Computed values

Crystal  Space group  Case  Theory  Remark  Result
Hf-La-O-N glass (cation ratio Hf:La = 64:36, N/(N+O) = 0.28)  -  -  r2SCAN+rVV10  a learned potential made the glass  electronic dielectric constant ε_el 5.09; static dielectric constant (electronic + ionic) 24.4
Sc4Co  No. 87  -  DFT-HSE06  -  formation enthalpy -0.05 eV/atom
4H-SiC(000-1)/PtGe interface  -  -  DFT-r2SCAN  -  interface energy 1.27 J/m^2
KBi4F13  No. 82  zirconium on the bismuth site (ZrBi), Δμ at the growth limit of lowest defect ΔH_f  r2SCAN with HSE06 band edges  further charges may be stable  formation energy at the VBM for charge state +1 -3.41 eV